With DFT (PBEsol), we obtain for hexagonal Ba3B2Sn3O12 (space group P-62m) (on the lattice of Ba3B2Ti3O12) (remark: without LO-TO splitting) a top zone-centre optical mode of 1400 cm⁻¹.
With Stillinger-Weber (force field), we obtain for rhombohedral Cd4HgSTe4 (space group R3m) (+1.6% biaxial strain in the (0001) plane) (remark: without LO-TO splitting) a top zone-centre optical mode of 322 cm⁻¹.
Calculations on monoclinic SbAsP2 (space group Cm) with r2SCAN+rVV10 (remark: without LO-TO splitting) yield a top zone-centre optical mode of 436 cm⁻¹.
Calculations on La3Sb2Te (space group P-3m1) with PET-OMat-S (machine-learned potential) (remark: without LO-TO splitting) yield a top zone-centre optical mode of 140 cm⁻¹.
Calculations on hexagonal indium monotelluride (space group P-6m2) with r2SCAN+rVV10 (remark: without LO-TO splitting) yield a top zone-centre optical mode of 206 cm⁻¹.
Calculations on hexagonal GaAgTi6 (space group P-6m2) with DFT (PBEsol) (remark: without LO-TO splitting) yield a top zone-centre optical mode of 281 cm⁻¹.
With DFT (r2SCAN), we obtain for orthorhombic CuY2O4 (space group Cmce) (remark: without LO-TO splitting) a top zone-centre optical mode of 622 cm⁻¹.
Calculations on tetragonal Cu2Sc2Ba3O5S2 (space group I4/mmm) (-0.75% uniaxial strain along [001]) with r2SCAN+D3(BJ)-ATM (remark: without LO-TO splitting) yield a top zone-centre optical mode of 726 cm⁻¹.
Calculations on orthorhombic PtMo3Nb4 (space group Pmmm) with DFT (r2SCAN) (remark: without LO-TO splitting) yield a top zone-centre optical mode of 255 cm⁻¹.
Calculations on Ti2MoNi (space group P4/mmm) with DFT (r2SCAN) (remark: without LO-TO splitting) yield a top zone-centre optical mode of 306 cm⁻¹.
With DFT (PBEsol), we obtain for MoPd4 (space group R-3m) (remark: without LO-TO splitting) a top zone-centre optical mode of 246 cm⁻¹.
Calculations on monoclinic technetium dioxide (space group P21/c) with DFT (r2SCAN) (remark: without LO-TO splitting) yield a top zone-centre optical mode of 776 cm⁻¹.
With DFT (PBEsol), we obtain for orthorhombic MoTiGe2Si2 (space group Amm2) (+2% uniaxial strain along [001]) (remark: without LO-TO splitting) a top zone-centre optical mode of 337 cm⁻¹.
Calculations on Ga3BP4 (space group P-4m2) (+2.25% biaxial strain in the (001) plane, other dimensions held) with DFT (PBEsol) (remark: without LO-TO splitting) yield a top zone-centre optical mode of 612 cm⁻¹.
Calculations on SrCaF4 (space group Cmmm) with DFT (PBEsol) (remark: without LO-TO splitting) yield a top zone-centre optical mode of 411 cm⁻¹.
Calculations on cubic PdFe3C (space group Pm-3m) with N12 (remark: without LO-TO splitting) yield a top zone-centre optical mode of 666 cm⁻¹.